Computed values

When Nb₆FePt [Pm3̄] is calculated with r²SCAN, the total spin moment per formula unit is 0.00 μB.
When ZrO₂ (zirconium oxide) [P6₃/mmc] is calculated with GGA-PBE, the total spin moment per formula unit is 0.00 μB.